melt-quenched amorphous Al<sub>0.54</sub>Hf<sub>0.37</sub>Y<sub>0.09</sub>O<sub>1.685</sub> by r²SCAN+rVV10 (remark: a learned potential made the glass) => gravimetric density 6.035 g/cc, tensile modulus 146.609 GPa, ⟨CN_cation⟩ 5.395, average bond length 1.991 Å, ΔE<sub>f</sub> -3.474 eV atom⁻¹
orthorhombic Pd<sub>2</sub>SnBi (space group Pbcm, #57) by r2SCAN meta-GGA => EFG tensor eigenvalue V<sub>zz</sub> for Sn 5.56 ×10²¹ V/m², quadrupole asymmetry parameter for tin 0.55, EFG tensor eigenvalue V<sub>zz</sub> for Bi -7.16 ×10²¹ V/m², quadrupole asymmetry parameter for bismuth 0.84, absolute value of eQV_zz/h at the bismuth nucleus 73.1 MHz, maximum bismuth nuclear quadrupole resonance (NQR) frequency 11.5 MHz